First-principles data

Compound  Space group  Functional  Result
BaBi2Al2O7  R32  HSE  calculated minimum direct energy gap 4.70 eV; calculated SOC-corrected band gap 4.45 eV; calculated minimum direct band gap with spin-orbit coupling 4.58 eV
monoclinic PbSc$_2$Te$_4$  P2/m, monoclinic  r²SCAN  calculated minimum direct energy gap 1.00 eV
monoclinic LaV(PO$_4$)$_2$  C2/m, monoclinic  HSE  calculated minimum direct energy gap 3.26 eV
tetragonal AgMg$_2$AlTe$_4$  I$\bar{4}$2m, tetragonal  HSE  calculated minimum direct energy gap 2.64 eV; calculated SOC-corrected band gap 2.41 eV; crystallographic density D$_x$ 4.46 g/cc; signed distance to the hull of all other phases (positive above) 3 meV per atom
orthorhombic La$_3$FeO$_7$  Cmcm, orthorhombic  HSE  calculated minimum direct energy gap 0.49 eV
tetragonal Ga$_2$GeS  I$\bar{4}$2d, tetragonal  HSE  calculated minimum direct energy gap 1.57 eV
tetragonal KAuF$_4$ (potassium tetrafluoroaurate)  I4/mcm, tetragonal  GW (G0W0@r²SCAN)  calculated minimum direct energy gap 6.95 eV; quasiparticle weight at the valence band maximum 0.80; CBM quasiparticle weight Z 0.82; calculated SOC-corrected band gap 6.82 eV; calculated minimum direct band gap with spin-orbit coupling 6.83 eV
hexagonal Fe$_2$(SeO$_3$)$_3$ (ferric selenite)  P6$_3$/m, hexagonal  revPBE  calculated minimum direct energy gap 1.21 eV
monoclinic PbZnCo$_2$F$_8$  P2/m, monoclinic  r²SCAN+U  calculated minimum direct energy gap 3.78 eV; calculated SOC-corrected band gap 3.76 eV
spinel MgRh$_2$O$_4$  -  HSE  calculated minimum direct energy gap 3.12 eV
tetragonal BaEuH$_2$I$_2$  P4mm, tetragonal  HSE  calculated minimum direct energy gap 2.92 eV; calculated SOC-corrected band gap 2.57 eV
trigonal BaY$_6$Si$_3$B$_6$O$_{24}$F$_2$  P3m1, trigonal  HSE  calculated minimum direct energy gap 7.09 eV; calculated SOC-corrected band gap 7.06 eV